Formula; Symmetry; Case; Method; Remark; Result; lab value
Sr₂YWO₆ (strontium yttrium tungsten oxide); C2/m; -; r²SCAN+U; has imaginary modes; "phonon ω_min (imaginary modes negative) -56 cm⁻¹; maximum phonon frequency 808 cm⁻¹"; -
Mg-Ir-Bi compound Mg₆IrBi₂; P31m; Ag_Ir defect, substituted fraction x = 1/6; PBEsol; -; density of states within about 0.4 eV of the Fermi energy 0.327 states/eV per atom; -
ilmenite NiTiO3; R-3; -; r²SCAN+D4; -; "length of lattice vector a 5.015 Å; length of lattice vector c 13.683 Å"; a = 5.031, c = 13.788 Å (ilmenite, 298 K)
HgCdIn₄Se₈ (mercury cadmium indium selenide); F4̄3m; temperature: 300; r²SCAN; -; "largest principal value of the r2SCAN BTE lattice thermal conductivity tensor at 300 K 1.37 W/(m K); isotope-pure κ_ph at T = 300 K, averaged over directions (BTE, r2SCAN) 1.38 W/(m K); τ_4ph⁻¹/τ_tot⁻¹ for heat-carrying modes (r2SCAN-BTE, T = 300 K) 14.0 %; phonon mean free path at which the normalized cumulative κ_L reaches 0.5 (BTE with r2SCAN, T = 300 K) 29.6 nm; phononic thermal conductivity κ_ph parallel to the crystallographic a axis at 300 K from the BTE at the r2SCAN level 1.37 W/(m K); κ_ph(300 K) parallel to b from the Peierls–Boltzmann equation at the r²SCAN level 1.37 W/(m K)"; -
Ca-Y-Pt compound Ca₂Y₃Pt₄; P2₁/c; -; r²SCAN; -; resistivity–mean free path product along the worst axis 39.8 ×10⁻¹⁶ Ω m²; -
TaSb₂ (tantalum diantimonide); C2/m; -; r²SCAN; -; DOS at E_F with SOC 0.11 per eV per atom; -
C₆H₁₀Cl₂N₂; P1̄; -; HSE06; -; computed bandgap energy 4.1 eV; -
Li-Sc-Au-In compound LiScAuIn; F4̄3m; -; PBEsol; -; "modulus of rigidity (Hill average) 53.28 GPa; E_Hill 134.2 GPa; elastic constant C11 128.2 GPa; elastic constant C12 75.61 GPa; elastic constant C44 85.17 GPa"; -
NiO₂₈P₇Zr₄; P1; -; HSE06; -; computed direct gap E_g^dir 2.11 eV; -
Pd-Au-Zn compound Pd₆AuZn₂; P4₂/mnm; -; r²SCAN; -; "ε_2 at 0.5 eV excluding the intraband (Drude) term 61; ε_2 at 0.75 eV excluding the intraband (Drude) term 67; ε_2 at 1 eV excluding the intraband (Drude) term 53; ε_2 at 1.25 eV excluding the intraband (Drude) term 36; ε_2 at 1.5 eV excluding the intraband (Drude) term 27; ε_2 at 2 eV excluding the intraband (Drude) term 18"; -
a-Al₁₇.₄Hf₁₂Ti₆.₉O₆₃.₈; -; -; r²SCAN+rVV10; "a learned potential made the glass; this method failed its lab check; its conductivities tend to be low"; "k_AF (T = 100 K) 0.387 W/(m K); k_AF (T = 150 K) 0.590 W/(m K); k_AF (T = 200 K) 0.751 W/(m K); k_AF (T = 250 K) 0.872 W/(m K); k_AF (T = 400 K) 1.08 W/(m K); k_AF (T = 500 K) 1.15 W/(m K)"; -
AlBiF₄Se₂; C2/m; -; r²SCAN+rVV10; -; computed bandgap energy 0.0 eV; -